Within r2SCAN meta-GGA, Ir1 Mo2 Ti8 in C2/m is found to have a states at the Fermi level of 0.99 per eV per atom.